Simulation summary

SnTe3O8 (Ia-3, cubic), Sb incorporated on the Sn sublattice (Sb_Sn); r²SCAN with HSE06 band edges; zero-phonon line (ZPL) for hole capture at q = -1: 3.11 eV; E_rel (h⁺ capture at q = -1): 1.08 eV; average phonon energy for hole capture in charge state -1: 67 meV; Huang–Rhys factor (lower bound) for hole capture in the -1 charge state: 16.1; classical barrier ΔE_b for non-radiative hole capture in the -1 charge state: 0.96 eV; emission maximum assuming radiative hole capture by a center of charge -1: 2.03 eV
Mg3HgSe4 (Pmn21, orthorhombic), native Se interstitial (Se_i); r²SCAN+rVV10 with HSE06 band edges (remark: further charges may be stable); zero-phonon line for electron capture in charge state +2: 2.05 eV; d_FC (electron capture, initial charge state +2): 1.30 eV; average vibrational quantum for electron capture by a centre of charge +2: 20 meV; S (Huang–Rhys, lower bound) for e⁻ capture at q = +2: 66.5; classical CC-diagram barrier to nonradiative electron trapping by a defect of charge +2: 0.11 eV; emission peak energy for radiative electron capture in charge state +2: 0.75 eV
luzonite-type InGa3P4, native Ga interstitial (Ga_i); r²SCAN with HSE06 band edges (remark: further charges may be stable); zero-phonon line for electron capture in charge state +2: 1.60 eV; d_FC (electron capture, initial charge state +2): 0.09 eV; emission peak energy for radiative electron capture in charge state +2: 1.51 eV; emission FWHM at 300 K for electron capture in charge state +2: 0.16 eV
scheelite-type CaMoO4 (I41/a, tetragonal), Tb incorporated on the Ca sublattice (Tb_Ca); r²SCAN with HSE06 band edges (remark: further charges may be stable); zero-phonon line (ZPL) for hole capture at q = 0: 3.77 eV; E_rel (h⁺ capture at q = 0): 0.90 eV; average phonon energy for hole capture in charge state 0: 83 meV; Huang–Rhys factor (lower bound) for hole capture in the 0 charge state: 10.8; classical barrier ΔE_b for non-radiative hole capture in the 0 charge state: 2.29 eV; emission maximum assuming radiative hole capture by a center of charge 0: 2.87 eV